| Crystal | Symmetry | Case | Method | Remark | Result |
|---|---|---|---|---|---|
| Cu3Ga3Te4Se2 | C2 | Co incorporated on the Cu sublattice (Co_Cu), Wyck. 4c, x/a = 0.13, y/b = 0.51, z/c = 0.38 | DD-RSH-CAM | - | (+1/0) charge transition level above the VBM 1.56 eV; (+1/0) charge transition level below the CBM 0.11 eV |
| LuCuAs2 | P4/nmm | - | r²SCAN | - | barycentre of the filled part of the As 4s band referenced to the Fermi energy -11.20 eV; n(As 4p) per atom summed over filled states 3.7; barycentre of the filled part of the As 4p band referenced to the Fermi energy -3.48 eV |
| vaterite-type YBO3 | C2/c | - | HSE06 | - | electronic dielectric constant 3.22; refractive index (RI) 1.79; birefringence Δn 0.018; sub-bandgap reflectance 0.081; electronic contribution to the polarizability 5.52 Å³ per formula unit |
| W3VCN | Imm2 | under biaxial strain of +3% in the (010) plane, other dimensions fixed | r²SCAN | - | minimum optical phonon frequency ω_min at the Γ point (imaginary modes negative) 80.65 1/cm |
| PrCuGa3 | I4mm | - | r²SCAN | - | closest Cu–Ga contact distance 2.39 Å; closest Pr–Ga contact distance 3.14 Å |
| Sr2La2CoW2O12 | R-3m | - | GW (G0W0@r²SCAN) | - | calculated Eg^dir 2.36 eV; bandgap calculated with spin–orbit coupling (SOC) 1.82 eV; separation of the spin-resolved valence band edges Ev↑ and Ev↓ 1.08 eV; energy separation between the spin-up and spin-down conduction band minima 0.52 eV; VBM quasiparticle weight Z 0.64; Z(CBM) 0.70 |
| RbBrCl2 | R-3m | - | r²SCAN+rVV10 | - | E_hull 0.0 meV/atom; cohesive energy per atom 2.51 eV/atom; density ρ 3.36 g/cm^3 |
| AlSeCl7 | P1 | - | r²SCAN+rVV10 | - | E_hull 0.0 meV/atom; cohesive energy per atom 2.86 eV/atom; density ρ 2.47 g/cm^3 |
| Ti4Ir5Ga | P4/mmm | - | r²SCAN | - | (ρλ)_max (worst transport axis) 10.0 ×10⁻¹⁶ Ω m² |
| Co3O4(100) with a Rb2Se3(010) overlayer | - | - | r²SCAN+rVV10 with HSE06 band edges | - | VBM of Rb2Se3 relative to Co3O4 0.38 eV; CBM of Rb2Se3 relative to Co3O4 -1.27 eV |
| Y3Zn2Al | P-3m1 | (0001) slab | r²SCAN+rVV10 | - | surface energy σ 1.4 J m-2 |
| Ba2CaV2O8 | R-3m | (01-15) surface, ending in O over 2 O, O and Ba2CaV2 | r²SCAN | - | energy of occupied surface states above the valence band maximum 0.29 eV; mean in-plane tensile surface stress 1.0 N/m |
| La2PtAg | P4/mmm | - | r²SCAN | - | n(Ag 4d) per atom summed over filled states 9.7; barycentre of the filled part of the Ag 4d band referenced to the Fermi energy -5.12 eV |
| Y2ScGaN | P4/mmm | - | r²SCAN | - | bulk modulus K 101 GPa |
| Hf2VMo2 | R-3m | - | GGA-PBEsol | - | calculated Eg 0.0 eV |
| NaYMnWO6 | P21 | - | HSE06 | - | magnitude of the largest Mn magnetic moment within atomic spheres 4.17 Bohr magnetons |
| junction between In0.5Al0.0625Ga0.4375As and Al0.625Ga0.375As0.4375Sb0.5625 grown on Al0.625Ga0.375As0.4375Sb0.5625(001) | - | - | HSE06 with spin–orbit coupling | - | CBM of Al0.625Ga0.375As0.4375Sb0.5625 relative to In0.5Al0.0625Ga0.4375As 1.01 eV; VBM of In0.5Al0.0625Ga0.4375As relative to Al0.625Ga0.375As0.4375Sb0.5625 -0.169 eV; calculated bandgap of In0.5Al0.0625Ga0.4375As 0.651 eV; calculated bandgap of Al0.625Ga0.375As0.4375Sb0.5625 1.49 eV |
| Ca2Ir4Ga3Sn | P-4m2 | neutral Sn-on-Ir antisite (Sn_Ir) (site 2 of 3), supercell of 30 atoms | r²SCAN | - | density of states N(E) averaged over approximately EF ± 0.4 eV 0.409 states/eV per atom |
| Bi25VO40 | C2 | - | r²SCAN | - | hole effective mass along a 9.9 m_0; mh* along b 26 m_0 |
| CuCd2InS4 | I-42m | - | r²SCAN with spin–orbit coupling | The undoped crystal's own electrons and holes change the coefficient by 10 μV/K or more up to 10¹⁸ per cm³ at 600 K and up to 10¹⁹ at 900 K, and the second set's often at heavier doping and lower temperature too. Those values, of which some even have their sign reversed, hang on the gap, and on giving electrons and holes the same relaxation time. r2SCAN usually makes a gap too narrow. HSE06 gives these bands a gap of 1.47 eV | thermopower S (undoped, a direction, 600 K) -402 μV K⁻¹; thermopower S (undoped, a direction, 900 K) -267 μV K⁻¹; Seebeck coefficient along c at zero doping and T = 600 K -397 μV K⁻¹; Seebeck coefficient along c at zero doping and T = 900 K -267 μV K⁻¹ |
| Sr3Sn2S7 | Pbam | - | r²SCAN | - | n-type DOS effective mass 0.21 m_0; Nc at room temperature 2.4e+18 cm⁻³; energy separation to the next conduction band 0.85 eV; hole eff. mass 1.2 m_0; density-of-states mass md* for holes 4.1 m_0; effective density of states in the valence band at room temperature 2.1e+20 cm⁻³ |
| Na5ErMo4O16 | I41/a | - | r²SCAN | 4f levels left out | E_hull 0.0 meV/atom; density ρ 4.22 g/cm^3 |
| hafnium tetrafluoride | C2/c | - | r²SCAN | - | elastic modulus c44 106 GPa; elastic modulus c55 87.6 GPa; elastic modulus c66 90.7 GPa; elastic modulus c15 -31.6 GPa; elastic modulus c25 -8.3 GPa; elastic modulus c35 -24.8 GPa |
| RbMnSn2Cl8 | P-1 | - | r²SCAN+U+rVV10 | - | site-resolved magnetic moment (Mn) 3.78 Bohr magnetons |